Computed values

- triclinic C₈H₂₄Cu₅N₃₄ (No. 2): r²SCAN+rVV10 maximum local spin magnetic moment μ_spin within a sphere 0.58 Bohr magnetons
- monoclinic Cr6 Pt1 (No. 12): r2SCAN meta-GGA net magnetization 0.00 μ_B/atom
- orthorhombic silicon diselenide, electron self-trapping: r²SCAN+rVV10 (remark: no self-trapped carrier was found) self-trapping energy 0.00 eV
- La2CoGaO6 (R-3), at 600 K: r²SCAN+U third-order force as a percentage of the second-order force for classical thermal displacements 21, percentage share of four-phonon interactions in the scattering of heat-conducting phonons 23, percentage contribution of tunneling to thermal conductivity 36